DFT results

With PBEsol+DMFT at 600 K with a fixed double counting, we obtain for Mn2Al3 (space group P4132, no. 213) a smaller of the magnetic-ion shares of the valence and conduction band edge states in DMFT, taken as 0 when no gap exists or a wide band sets it of 0.00 % and an electronic heat capacity coefficient by DMFT of 12.0 mJ/(mol K²).
Calculations on Y6CoIn2 (space group Imm2, no. 44) with r²SCAN yield a convex hull distance ΔE_hull of 43 meV/atom, a cohesive energy (E_coh) of 4.15 eV/atom, a density of states at the Fermi energy of 0.48 per eV per atom, an unrenormalized Sommerfeld coefficient γ0 of 10.17 mJ/(mol K²) and a crystal density of 5.49 g/cm3.
Calculations on CaNiPdP2 (space group I-4m2, no. 119) with r²SCAN yield a convex hull distance ΔE_hull of 49 meV/atom, a cohesive energy (E_coh) of 4.40 eV/atom, a density of states at the Fermi energy of 0.41 per eV per atom, an unrenormalized Sommerfeld coefficient γ0 of 4.85 mJ/(mol K²) and a crystal density of 5.75 g/cm3.
With r²SCAN, we obtain for Sc2NiOs3 (space group R-3m, no. 166) a convex hull distance ΔE_hull of 0.0 meV/atom, a cohesive energy (E_coh) of 6.62 eV/atom, a density of states at the Fermi energy of 0.49 per eV per atom, an unrenormalized Sommerfeld coefficient γ0 of 7.02 mJ/(mol K²), a crystal density of 12.62 g/cm3 and a ΔHf (incl. SOC) of -0.457 eV/atom.
Calculations on Y2RuPdC (space group P4/mmm, no. 123) with r²SCAN yield a convex hull distance ΔE_hull of 42 meV/atom, a cohesive energy (E_coh) of 5.82 eV/atom, a density of states at the Fermi energy of 0.51 per eV per atom, an unrenormalized Sommerfeld coefficient γ0 of 6.05 mJ/(mol K²) and a crystal density of 7.05 g/cm3.
Calculations on Mg2HgZn2Se5 (space group I-4m2, no. 119) with r2SCAN+rVV10 yield a heat capacity at constant volume (50 K) of 88 J/(mol K), a heat capacity at constant volume (100 K) of 162 J/(mol K), a heat capacity at constant volume (200 K) of 219 J/(mol K), a heat capacity at constant volume (298 K) of 234 J/(mol K), a heat capacity at constant volume (600 K) of 246 J/(mol K) and a heat capacity at constant volume (1000 K) of 248 J/(mol K).
With r2SCAN+rVV10, we obtain for Te23.5O64.7Li5.9Nb5.9 glass (remark: a learned potential made the glass) a vibrational entropy at 300 K of 2.74 k_B per atom and an E_ZPE of 64.3 meV/atom.
With r²SCAN, we obtain for Ag3Zn6Al (space group P21/m) a convex hull distance ΔE_hull of 18 meV/atom, a cohesive energy (E_coh) of 2.13 eV/atom, a density of states at the Fermi energy of 0.24 per eV per atom, an unrenormalized Sommerfeld coefficient γ0 of 5.6 mJ/(mol K²) and a crystal density of 8.15 g/cm3.
With r2SCAN+rVV10, we obtain for FeTe (space group Cmme, no. 67) a heat capacity at constant volume (50 K) of 18.4 J/(mol K), a heat capacity at constant volume (100 K) of 34.2 J/(mol K), a heat capacity at constant volume (200 K) of 44.8 J/(mol K), a heat capacity at constant volume (298 K) of 47.4 J/(mol K), a heat capacity at constant volume (600 K) of 49.2 J/(mol K) and a heat capacity at constant volume (1000 K) of 49.6 J/(mol K).
With r2SCAN+rVV10, we obtain for Si0.449C0.551:H glass (31 at.% H, ρ = 2.325 g/cm³) (remark: a learned potential made the glass) a vibrational entropy at 300 K of 0.972 k_B per atom and an E_ZPE of 160 meV/atom.
With r²SCAN, we obtain for TiPSe (space group Immm, no. 71) a convex hull distance ΔE_hull of 41 meV/atom, a cohesive energy (E_coh) of 4.58 eV/atom, a density of states at the Fermi energy of 0.14 per eV per atom, an unrenormalized Sommerfeld coefficient γ0 of 0.99 mJ/(mol K²) and a crystal density of 5.25 g/cm3.
With r2SCAN+U, we obtain for Eu2BiFeO7 (space group Imma, no. 74) a convex hull distance ΔE_hull of 1 meV/atom, a density of states at the Fermi energy of 0.34 per eV per atom, an unrenormalized Sommerfeld coefficient γ0 of 8.8 mJ/(mol K²), a crystal density of 7.77 g/cm3 and a ΔHf (incl. SOC) of -2.220 eV/atom.
Calculations on tetragonal FeSi2 with PBEsol+DMFT yield an electronic heat capacity coefficient of 2.568 mJ/(mol K²).
With r²SCAN, we obtain for Y2HfO5 (space group Pnma, no. 62) an entropy of lattice vibrations at 50 K of 13.6 J/(mol K), an entropy of lattice vibrations at 100 K of 46.4 J/(mol K), an entropy of lattice vibrations at 200 K of 116.0 J/(mol K), an entropy of lattice vibrations at 298 K of 173.6 J/(mol K), an entropy of lattice vibrations at 600 K of 296.0 J/(mol K) and an entropy of lattice vibrations at 1000 K of 393.6 J/(mol K).
With r²SCAN, we obtain for SrLa2Pd4As4 (space group Pmmm, no. 47) a convex hull distance ΔE_hull of 18 meV/atom, a cohesive energy (E_coh) of 4.54 eV/atom, a density of states at the Fermi energy of 0.25 per eV per atom, an unrenormalized Sommerfeld coefficient γ0 of 6.5 mJ/(mol K²) and a crystal density of 7.74 g/cm3.
With r²SCAN, we obtain for Nb3Fe8Ni (space group R3m, no. 160) a convex hull distance ΔE_hull of 75 meV/atom, a cohesive energy (E_coh) of 5.09 eV/atom, a density of states at the Fermi energy of 0.96 per eV per atom, an unrenormalized Sommerfeld coefficient γ0 of 27.1 mJ/(mol K²) and a crystal density of 8.30 g/cm3.
With PBEsol+DMFT, we obtain for Ni2AgS4 (space group P2/m, no. 10) (-2.4% (001) biaxial strain) an electronic heat capacity coefficient of 5.054 mJ/(mol K²).
Calculations on HfVSe2Te2 (space group P-6m2) with PBEsol+DMFT yield an electronic heat capacity coefficient of 26.496 mJ/(mol K²).
Calculations on HfGe2TiO8 (space group Cmmm) with r²SCAN yield a min. optical phonon freq. at Γ (imag. as negative) of 107.1 cm^-1, a direction-averaged CLTE at 300 K of 4.525 ppm/°C, a mean Gruneisen parameter ⟨γ⟩ (300 K) of 1.120, a heat capacity Cp at 300 K of 217.1 J/(mol K) and a standard entropy at 298.15 K of 186.4 J/(mol K).
With PET-OMAD-S (machine-learned potential), we obtain for ordered Ge0.5Sn0.5 (space group Pmma, no. 51) a min. optical phonon freq. at Γ (imag. as negative) of 46.91 cm^-1, a direction-averaged CLTE at 300 K of 6.580 ppm/°C, a mean Gruneisen parameter ⟨γ⟩ (300 K) of 0.695, a heat capacity Cp at 300 K of 23.90 J/(mol K) and a standard entropy at 298.15 K of 39.53 J/(mol K).
With r²SCAN, we obtain for Zr2Cu5Zn5 (space group Pmmm, no. 47) a convex hull distance ΔE_hull of 4 meV/atom, a cohesive energy (E_coh) of 3.41 eV/atom, a density of states at the Fermi energy of 0.33 per eV per atom, an unrenormalized Sommerfeld coefficient γ0 of 9.2 mJ/(mol K²) and a crystal density of 7.98 g/cm3.
With r²SCAN, we obtain for Y3Au5Al6 (space group Pmmn) a convex hull distance ΔE_hull of 7 meV/atom, a cohesive energy (E_coh) of 4.42 eV/atom, a density of states at the Fermi energy of 0.38 per eV per atom, an unrenormalized Sommerfeld coefficient γ0 of 12.5 mJ/(mol K²), a crystal density of 8.82 g/cm3 and a ΔHf (incl. SOC) of -0.808 eV/atom.
Calculations on BaIrZn3 (space group Pm-3m, no. 221) with r²SCAN yield a convex hull distance ΔE_hull of 0.0 meV/atom, a cohesive energy (E_coh) of 3.11 eV/atom, a density of states at the Fermi energy of 0.50 per eV per atom, an unrenormalized Sommerfeld coefficient γ0 of 5.85 mJ/(mol K²), a crystal density of 7.56 g/cm3 and a ΔHf (incl. SOC) of -0.390 eV/atom.
Calculations on Ti3CrGa2C2 (space group P3m1, no. 156) with r²SCAN yield a convex hull distance ΔE_hull of 65 meV/atom, a cohesive energy (E_coh) of 5.47 eV/atom, a density of states at the Fermi energy of 0.33 per eV per atom, an unrenormalized Sommerfeld coefficient γ0 of 6.16 mJ/(mol K²) and a crystal density of 5.71 g/cm3.